Computed values

At the r2SCAN level, Sr2CaAl3 (space group R-3m) shows a largest local moment of 0.12 μ_B, a net magnetization of 0.07 T, an abs(P(E_F)) of 9 % and a magnetic energy difference ΔE = E_other − E_FM (lowest-energy other order) of 5 meV per magnetic atom.

At the r2SCAN level, LiBO2 (space group #33) shows a mass per unit volume of 2.88 g cm⁻³, an E_compound − E_competing phases of -27 meV per atom and an atomization energy per atom of 5.93 eV atom⁻¹. Experimentally, LiBO2 (phase not stated) has a density of 2.18 g/cm³ (298 K, monoclinic).

At the r²SCAN+D4 level, Bi11Sb (space group Pm) shows a mass per unit volume of 9.41 g cm⁻³, an E_compound − E_competing phases of 3 meV per atom and a total DOS at the Fermi energy of 0.07 per eV per atom.

According to r2SCAN, Cu2AlBSe4 (space group #7) has a formation enthalpy of -0.46 eV atom⁻¹.

At the r2SCAN level, LiPdCuAu (space group P4/nmm) (no spin) shows a mass per unit volume of 11.14 g cm⁻³, an atomization energy per atom of 3.56 eV atom⁻¹ and a total DOS at the Fermi energy of 0.24 per eV per atom.

According to PBEsol, Zn4Se3O (space group #215) has a Γ-point frequency of the computational cell's topmost phonon branch of 368.0 cm^-1 and an energy relative to the composition-weighted average of ZnSe and ZnO in their F-43m forms of 108.7 meV per atom.

According to PBEsol, ordered In0.5Al0.5P (space group #156) ((11-20) in-plane biaxial strain of -1%) has a strain perpendicular to the (11-20) plane of 0.776 %.

At the r²SCAN+D4 level, rhombohedral Sb2Te3 shows a formation enthalpy of -0.12 eV atom⁻¹. Experiment gives Sb2Te3 (R-3m) a formation enthalpy of -56.5 kJ/mol, or -0.117 eV/atom (rhombohedral, 298 K).

At the r2SCAN level, RbTiO(BO3) (space group #143) shows a magnetic moment per atom of 0.00 μB/atom.

According to r²SCAN+rVV10, BaCuScS3 (space group Cmcm) has a mass per unit volume of 4.50 g cm⁻³, an E_compound − E_competing phases of -76 meV per atom and an atomization energy per atom of 5.22 eV atom⁻¹.

According to PBEsol, rock-salt SrS (space group Fm-3m) (+1.2% uniaxial strain along [111]) has an a of 5.987 Å, a mass per unit volume of 3.705 g cm⁻³, a mean nearest-neighbour distance of 2.993 Å, a shortest center-to-vertex distance in the S coordination polyhedron of 2.993 Å, a first-shell S bond distance (max.) of 2.993 Å and a mean lateral strain ε_lat of -0.340 %. Experiment gives unstrained SrS (cubic, Fm-3m) a density of 3.7 g/cm³ (288 K). Experiment gives unstrained SrS (rock-salt, Fm-3m) a = 6 Å.

According to VASP (PBEsol with hybrid band edges), GaAs with Be impurities at 10^18.4 cm⁻³, grown at 1000 °C under conditions corresponding to 0.7 on a scale from anion-poor (0) to anion-rich (1) has a log₁₀(p/cm⁻³) of 18.39, a log10(compensating charge concentration [cm^-3]) of 16.58, a base-10 logarithm of the equilibrium solubility in cm⁻³ of 20.65 and a chemical potential excess over saturation of -1.08 eV.